Simulation summary

We ran PET-OMAD-S+D3(BJ) (machine-learned potential) on orthorhombic tin disulfide (space group Ibam, orthorhombic) and found that its conventional cell volume (12 atoms) is 312.5 Å³.